First-principles data

TlKGeO4 (space group P21/m, no. 11) / r²SCAN / energy separation ΔE to the next valence band 0.09 eV
RuBiTe (space group P21/c, no. 14) / r²SCAN / energy separation ΔE to the next valence band 0.18 eV
GaSb4F13 (space group I-4, no. 82) / r²SCAN / energy separation ΔE to the next valence band 0.14 eV
Zr3I2Br4 (space group P3m1, no. 156) / r²SCAN+rVV10 / energy separation ΔE to the next valence band 0.36 eV
Er2DyNa3S6 (space group C2/m, no. 12) / r²SCAN / energy separation ΔE to the next valence band 0.00 eV
ZnTiF6·6H2O (space group R-3, no. 148) / r²SCAN+rVV10 / energy separation ΔE to the next valence band 0.00 eV
C20H14Cl6Hg3N4 (space group P-1) / r²SCAN+rVV10 / energy separation ΔE to the next valence band 0.02 eV
C6H11N7O4 (space group P-1, no. 2) / r²SCAN+rVV10 / energy separation ΔE to the next valence band 0.60 eV
C6H2CdN2O4 (space group P21/c, no. 14) / r²SCAN+rVV10 / energy separation ΔE to the next valence band 0.08 eV
C12H14O2S (space group P-1) / r²SCAN+rVV10 / energy separation ΔE to the next valence band 0.04 eV
magnesium indium selenide (MgIn2Se4) (space group I-42m, no. 121) / r²SCAN+rVV10 / energy separation ΔE to the next valence band 0.00 eV
AlRbCs2Cl6 (space group Fm-3m, no. 225) / r²SCAN+rVV10 / energy separation ΔE to the next valence band 0.00 eV